{"compound": "Cu₆Sn₅(001)/Ca₂Ta₂O₇(110) interface", "method": "r2SCAN+rVV10 with HSE06 band edges", "remark": "this method failed a lab check: a barrier's change between two metals on one substrate", "Schottky barrier Φn [eV]": 1.23, "Schottky barrier Φp [eV]": 2.48}
{"compound": "V₂Al", "space_group": "I4/mcm", "method": "r2SCAN", "remark": "doubtful", "min. optical phonon freq. at Γ (imag. as negative) [1/cm]": 101.0}
{"compound": "TiRh₃Zn₂", "space_group": "Cmmm", "method": "r2SCAN", "mean Ti Bader volume [Å3]": 8.8, "mean Rh Bader volume [Å3]": 17.1, "mean Zn Bader volume [Å3]": 10.9}
{"compound": "BaSrPd", "space_group": "Imma", "method": "r2SCAN", "density of states at the Fermi energy [per eV per atom]": 0.57}
{"compound": "W₃MoSe₆S₂", "space_group": "P3m1", "method": "r2SCAN+rVV10 and r2SCAN", "remark": "signs depend on the cell's orientation", "piezoelectric charge constant (d15) [pC/N]": 0.0, "piezoelectric charge constant (d22) [pC/N]": 0.3, "piezoelectric charge constant (d31) [pC/N]": 0.0, "piezoelectric charge constant (d33) [pC/N]": 0.1}
{"compound": "Ca₂MgPd₂", "space_group": "Immm", "system": "(001) biaxial strain, ε = +1.6%", "method": "HSEsol", "mean atomic volume [Å^3/atom]": 22.7}
{"compound": "TaAlPt₄", "space_group": "F4̄3m", "method": "r2SCAN+rVV10", "mean atomic volume [Å^3/atom]": 16.3}
{"compound": "TlO₃Cl", "space_group": "R3m", "method": "BEEF-vdW", "remark": "doubtful: it relaxed to a cell whose proportions differ from the given one's by over 8%", "calculated Eg [eV]": 4.41}
{"compound": "andalusite (Al₂SiO₅)", "method": "r2SCAN", "1D RMS atomic displacement (O, 0 K) [pm]": 5.1, "1D RMS atomic displacement (O, 300 K) [pm]": 6.9, "1D RMS atomic displacement (Al, 0 K) [pm]": 4.3, "1D RMS atomic displacement (Al, 300 K) [pm]": 6.1, "1D RMS atomic displacement (Si, 0 K) [pm]": 3.8, "1D RMS atomic displacement (Si, 300 K) [pm]": 5.4}
{"compound": "Cs₂Na₂CeO₄", "space_group": "C2/m", "method": "r2SCAN", "mean atomic volume [Å^3/atom]": 18.7}
{"compound": "MgZrZnIn", "space_group": "Pmmm", "method": "r2SCAN", "principal EFG component Vzz at the In site [×10²¹ V/m²]": 14.8, "indium electric field gradient (EFG) asymmetry parameter": 0.45, "absolute value of eQV_zz/h at the indium nucleus [MHz]": 277, "maximum indium nuclear quadrupole resonance (NQR) frequency [MHz]": 45.4}
{"compound": "Y₃CrAl₃Ge₂", "space_group": "P6̄2m", "method": "r2SCAN", "principal EFG component Vzz at the Al site [×10²¹ V/m²]": -2.63, "aluminum electric field gradient (EFG) asymmetry parameter": 0.41, "absolute value of eQV_zz/h at the aluminum nucleus [MHz]": 9.31, "maximum aluminum nuclear quadrupole resonance (NQR) frequency [MHz]": 2.71, "principal EFG component Vzz at the Ge site [×10²¹ V/m²]": -8.03, "germanium electric field gradient (EFG) asymmetry parameter": 0.00}